DFT results

With vdW-DF-cx, we obtain for Sr2PdCu [R3m] a D(E) averaged from about 0.2 eV below to about 0.2 eV above EF of 0.654 states/eV per atom and an average electron speed at the Fermi level of 4.630 10⁵ m/s. With WC, we obtain for L12 Pt3Sn [Pm-3m] a D(E) averaged from about 0.2 eV below to about 0.2 eV above EF of 0.312 states/eV per atom and an average electron speed at the Fermi level of 3.056 10⁵ m/s. Calculations on Hf2AgNi3Al2 [P-4m2] with r²SCAN yield a D(E) averaged from about 0.2 eV below to about 0.2 eV above EF of 0.599 states/eV per atom. Calculations on the CaZnGe (11-20) surface [#187] (4.2-Å-thick slab) with r²SCAN yield a D(E) averaged from about 0.2 eV below to about 0.2 eV above EF of 0.330 states/eV per atom. With DFT-LDA, we obtain for the Ag3In (100) surface [#59] (9.4-Å-thick slab) a D(E) averaged from about 0.2 eV below to about 0.2 eV above EF of 0.382 states/eV per atom. Calculations on Ni3Cu5 [#99] with rev-vdW-DF2 yield a D(E) averaged from about 0.2 eV below to about 0.2 eV above EF of 0.886 states/eV per atom. Calculations on BaCaGa [P4/nmm] with GGA-PBEsol yield a D(E) averaged from about 0.2 eV below to about 0.2 eV above EF of 0.658 states/eV per atom, a VRH shear modulus G of 12.09 GPa, a Young's modulus (Voigt–Reuss–Hill average) of 30.62 GPa, an elastic modulus C11 of 40.40 GPa, an elastic modulus C12 of 18.81 GPa and an elastic modulus C13 of 13.68 GPa. Calculations on a sheet of vanadium(III) oxychloride with GGA-PBEsol yield a D(E) averaged from about 0.2 eV below to about 0.2 eV above EF of 0.795 states/eV per atom, a DOS spin polarization near EF of 99.95 % and a highest spin moment of any atom of 1.849 μ_B. With r²SCAN, we obtain for In4NPBi2 [#156] (remark: doubtful: this method may have relaxed the cell to another structure than the given one) a D(E) averaged from about 0.2 eV below to about 0.2 eV above EF of 0.256 states/eV per atom. With r²SCAN, we obtain for the V5Mn6Si (010) surface [#65] (18.0-Å-thick slab) (remark: doubtful) a D(E) averaged from about 0.2 eV below to about 0.2 eV above EF of 0.472 states/eV per atom, a DOS spin polarization near EF of 17.49 % and a highest spin moment of any atom of 3.477 μ_B. With HSE, we obtain for Ta2Ni2Au [#127] a D(E) averaged from about 0.2 eV below to about 0.2 eV above EF of 0.633 states/eV per atom. Calculations on ordered AlSb0.75As0.25 [#166] (at 1.5 GPa) with r2SCAN+SOC yield a D(E) averaged from about 0.2 eV below to about 0.2 eV above EF of 0.394 states/eV per atom.